DFT results

Within Stillinger-Weber (force field), rhombohedral Cd4HgS5 in R3m is found to have a unit cell volume (hexagonal axes) of 746.8 Å³, a number of formula units Z of 3 and a volume per atom of 24.89 Å³. Within PBE+D3, wurtzite InSb in P63mc is found to have a unit cell volume (Z = 2) of 143.5 Å³ and a volume per atom of 35.88 Å³. orthorhombic W2Ru2Cu3Ni in Fmmm was studied in r2SCAN+rVV10, where its unit cell volume (32 atoms) equals 412.2 Å³. orthorhombic PdPt5Ag2 in Immm was studied in r2SCAN meta-GGA, where its unit cell volume (16 atoms) equals 249.3 Å³.